Laboratory data

Nb (normal state) by measurement -> Sommerfeld coefficient 7.8 mJ/(mol K²)
LuB12 by measurement -> Sommerfeld coefficient 4.2 mJ/(mol K²)
Sn (white) by measurement -> Sommerfeld coefficient 1.75 mJ/(mol K²)
TaC0.78 (Fm-3m, B1) by measurement -> Sommerfeld coefficient 2.05 mJ/(mol K²)
SrPt4Ge12 (filled skutterudite) by measurement -> Sommerfeld coefficient 41 mJ/(mol K²)
Ce2.955La0.045Bi4Pt3 (extrapolated to 0 K from above low-temperature upturn, uncertainty 6) by measurement -> Sommerfeld coefficient 47.3 mJ/(mol K²)
UPd2Al3 (magnetically ordered state) by measurement -> Sommerfeld coefficient 150 mJ/(mol K²)
LaNi12B6 (fit below 4.5 K) by measurement -> Sommerfeld coefficient 33.2 mJ/(mol K²)
Ni (from heat capacity below 5 K) by measurement -> Sommerfeld coefficient 7.3 mJ/(mol K²)
CeRu2Si2 (I4/mmm, ThCr2Si2 type) by measurement -> Sommerfeld coefficient 360 mJ/(mol K²)
YCu2 (polycrystal) by measurement -> Sommerfeld coefficient 6.69 mJ/(mol K²)
TiNi2Al (Heusler) by measurement -> Sommerfeld coefficient 13.368 mJ/(mol K²)
UB2 by measurement -> Sommerfeld coefficient 9.99 mJ/(mol K²)
Nb0.21Re0.16Zr0.2Hf0.23Ti0.2 by measurement -> Sommerfeld coefficient 5.7 mJ/(mol K²)
SrAuSi3 (I4mm, polycrystal, BaNiSn3 type) by measurement -> Sommerfeld coefficient 6 mJ/(mol K²)
Fe (α, bcc) by measurement -> Sommerfeld coefficient 5 mJ/(mol K²)
UAs (Fm-3m, NaCl type) by measurement -> Sommerfeld coefficient 53.2 mJ/(mol K²)
CeIn3 (Pm-3m, Cu3Au type) by measurement -> Sommerfeld coefficient 150 mJ/(mol K²)
Fe by measurement -> Sommerfeld coefficient 5.04 mJ/(mol K²)
CePd2Si2 (I4/mmm, ThCr2Si2 type) by measurement -> Sommerfeld coefficient 62 mJ/(mol K²)
UBe13 by measurement -> Sommerfeld coefficient 825 mJ/(mol K²)
CeRu2Si2 (I4/mmm, ThCr2Si2 type) by measurement -> Sommerfeld coefficient 385 mJ/(mol K²)
Mg by measurement -> Sommerfeld coefficient 1.3 mJ/(mol K²)
CeRhSi3 by measurement -> Sommerfeld coefficient 110 mJ/(mol K²)